Calculated properties

tetragonal ScMnPd<sub>6</sub> (space group P4/mmm)
functional: r2SCAN meta-GGA
average Bader volume per Sc atom: 9.8 Å3
average Bader volume per Mn atom: 11.0 Å3
average Bader volume per Pd atom: 16.9 Å3